First-principles data

titanium niobium boride TiNb2B2 (P4/mbm); r2SCAN meta-GGA; R at λ = 450 nm 50 %; R at λ = 550 nm 55 %; R at λ = 633 nm 56 %; R at λ = 650 nm 55 %
RhPd5Sn2 (Pbam); r2SCAN meta-GGA; R at λ = 450 nm 62 %; R at λ = 550 nm 64 %; R at λ = 633 nm 68 %; R at λ = 650 nm 68 %
Ca2PtGa6 (P-3m1); r2SCAN meta-GGA; R at λ = 450 nm 59 %; R at λ = 550 nm 63 %; R at λ = 633 nm 69 %; R at λ = 650 nm 70 %
scandium niobium silicide ScNbSi2 (P2/c); r2SCAN meta-GGA; R at λ = 450 nm 47 %; R at λ = 550 nm 50 %; R at λ = 633 nm 50 %; R at λ = 650 nm 50 %
intermetallic Y3NiPt2 (P21/m); r2SCAN meta-GGA; R at λ = 450 nm 49 %; R at λ = 550 nm 52 %; R at λ = 633 nm 54 %; R at λ = 650 nm 55 %
Sc3Cu3Zn8 (Immm); r2SCAN meta-GGA; R at λ = 450 nm 48 %; R at λ = 550 nm 57 %; R at λ = 633 nm 66 %; R at λ = 650 nm 67 %
Ba2PtSn3 (Fmmm); r2SCAN meta-GGA; R at λ = 450 nm 37 %; R at λ = 550 nm 42 %; R at λ = 633 nm 43 %; R at λ = 650 nm 44 %
intermetallic MgAg3Au (Cmcm); r2SCAN meta-GGA; R at λ = 450 nm 66 %; R at λ = 550 nm 89 %; R at λ = 633 nm 91 %; R at λ = 650 nm 91 %
Zr3Ir2PtZn3 (P-62m); r2SCAN meta-GGA; R at λ = 450 nm 51 %; R at λ = 550 nm 54 %; R at λ = 633 nm 46 %; R at λ = 650 nm 47 %
magnesium palladium phosphide MgPd4P2 (Cmmm); r2SCAN meta-GGA; R at λ = 450 nm 49 %; R at λ = 550 nm 48 %; R at λ = 633 nm 57 %; R at λ = 650 nm 58 %
platinum germanide Pt5Ge (C2/m); r2SCAN meta-GGA; R at λ = 450 nm 58 %; R at λ = 550 nm 62 %; R at λ = 633 nm 66 %; R at λ = 650 nm 66 %
intermetallic La4MgZn2 (R-3m); r2SCAN meta-GGA; R at λ = 450 nm 62 %; R at λ = 550 nm 59 %; R at λ = 633 nm 59 %; R at λ = 650 nm 58 %
intermetallic TbAgPb (P63mc); r2SCAN meta-GGA; R at λ = 450 nm 49 %; R at λ = 550 nm 55 %; R at λ = 633 nm 58 %; R at λ = 650 nm 58 %
thallium tungsten oxide Tl3WO7 (Cmcm); r2SCAN meta-GGA; R at λ = 450 nm 25 %; R at λ = 550 nm 22 %; R at λ = 633 nm 19 %; R at λ = 650 nm 18 %
La2Y2CSb2 (I4/mmm); r2SCAN+rVV10; R at λ = 450 nm 37 %; R at λ = 550 nm 35 %; R at λ = 633 nm 30 %; R at λ = 650 nm 30 %
ruthenium iridium oxide RuIrO4 (Cmmm); r2SCAN meta-GGA; R at λ = 450 nm 19 %; R at λ = 550 nm 23 %; R at λ = 633 nm 40 %; R at λ = 650 nm 42 %